Fe6Co6NiPt (space group Amm2) was studied in DFT (PBEsol), where its conventional cell volume equals 312.3 Å³ and its number of formula units Z equals 2.
Within r2SCAN meta-GGA, AgNi2Sn (space group Pmm2) is found to have a volume of the unit cell of 116.3 Å³ and a number of atoms in the cell of 8.
Within DFT (PBEsol), rubidium hexaiodopalladate(IV) (space group Fm-3m) is found to have a unit-cell volume of 1347 Å³ and a number of formula units Z of 4.
Within HSE06 hybrid DFT, Ag4Pt4Bi (space group I4/mmm) is found to have a cell volume V of 309.5 Å³ and a number of atoms in the cell of 18.
Within MACE-MPA-0 (machine-learned potential), La2ScTiO6 (space group P4/mmm) is found to have a volume of the conventional unit cell of 128.7 Å³ and a number of formula units Z of 1.
Within MACE-MPA-0 (machine-learned potential), W4FeNiB4 (space group C2/m) is found to have a cell volume V (Z = 2) of 208.6 Å³.
Within r2SCAN meta-GGA, TbGa3 (space group P63/mmc) is found to have a unit cell volume (Z = 2) of 153.3 Å³.
Ba2OsP2 (space group I4/mmm) was studied in DFT (PBEsol), where its conventional cell volume equals 291.6 Å³ and its number of atoms in the cell equals 10.
Within PW91, Al3P2As (space group Imm2) is found to have a unit cell volume of 264.5 Å³ and a number of atoms in the cell of 12.
Within r2SCAN meta-GGA, NiPd3Si4 (space group P21/m) is found to have a cell volume V (16 atoms) of 225.4 Å³ and a volume per atom of 14.09 Å³.
Within HSEsol, PrCOB (space group Cm) is found to have a cell volume V of 451.4 Å³ and a number of formula units Z of 2.
Mg2CdZnO4 (space group C2) was studied in MACE-MPA-0 (machine-learned potential), where its cell volume equals 517.0 Å³ and its number of atoms in the cell equals 48.
SrCaHf2O6 (space group P4/mmm) was studied in DFT (PBEsol), where its unit cell volume (10 atoms) equals 135.7 Å³.
CrMo3 (space group Fm-3m) was studied in DFT (PBE), where its unit cell volume (Z = 4) equals 237.1 Å³.
Within r2SCAN meta-GGA, RbKMn2N2 (space group P4mm) is found to have a unit cell volume of 157.1 Å³, a number of formula units Z of 1 and a volume per atom of 26.19 Å³.
ZnBe4Se2Te3 (space group I-4m2) was studied in DFT (PBEsol), where its unit cell volume (Z = 2) equals 419.7 Å³.
LuCoO3 perovskite (space group Pnma) was studied in CHGNet 0.3.0 (machine-learned potential), where its volume of the unit cell equals 213.1 Å³ and its number of formula units Z equals 4.
Within vdW-DF2, Mg3S2Se (space group Cm) is found to have a unit cell volume (Z = 4) of 611.2 Å³.
Within PET-MAD-S 1.6 (machine-learned potential), InAlTe2 (space group I4/mcm) is found to have a unit cell volume of 515.4 Å³ and a number of atoms in the cell of 16.
thallous telluride (space group C2/c) was studied in PET-MAD (a learned potential that was trained on r2SCAN), at its own relaxed structure and not DFT's, where its cell volume (132 atoms) equals 4617 Å³.
rhombohedral KNbO3 (space group R3m) was studied in DFT (PBE), where its volume of the unit cell (hexagonal axes) equals 199.9 Å³ and its number of atoms in the cell equals 15.
Ba2As3P3 (space group Cm) was studied in DFT (PBEsol), where its cell volume V equals 407.7 Å³, its number of formula units Z equals 2 and its volume per atom equals 25.48 Å³.
Mg2SeS (space group Fmm2) was studied in HSE06 hybrid DFT, where its unit-cell volume equals 979.0 Å³ and its number of formula units Z equals 8.
LaPt2Cd2 (space group I4/mmm) was studied in r2SCAN meta-GGA, where its unit cell volume equals 219.7 Å³ and its number of formula units Z equals 2.
Within DFT (PBE), Ag4Al3InTe8 (space group C2) is found to have a cell volume of 1034 Å³ and a number of formula units Z of 2.
sodium hydride (space group Fm-3m) was studied in PBEsol+D3(BJ), where its cell volume V (8 atoms) equals 103.2 Å³ and its volume per atom equals 12.89 Å³.
Within DFT-LDA, Ba4PbSn5O15 (space group P4/mmm) is found to have a cell volume of 339.5 Å³ and a number of formula units Z of 1.
Cr2Mn (space group Cmcm) was studied in CHGNet 0.3.0 (machine-learned potential), where its volume of the conventional unit cell (Z = 4) equals 137.3 Å³.
Ba2ScAl3O8 (space group P3) was studied in OFR2, where its unit cell volume (14 atoms) equals 217.4 Å³.
Within r2SCANh, BiPdO2Br (space group Cmcm) is found to have a volume of the conventional unit cell (20 atoms) of 372.4 Å³.
InSe2 (space group C2/m) was studied in rVV10, where its volume of the unit cell (Z = 4) equals 326.3 Å³.
Y3Ir2In3 (space group P-62m) was studied in r2SCAN meta-GGA, where its unit-cell volume equals 183.0 Å³, its number of formula units Z equals 1 and its volume per atom equals 22.88 Å³.